DFT results

r2SCAN predicts that V6MnGe (space group Pm-3) has a Curie point temperature of 288 K, a mean-field ordering temperature of 403 K, a paramagnetic Curie–Weiss temperature of -534 K and a magnon bandwidth of 267 meV.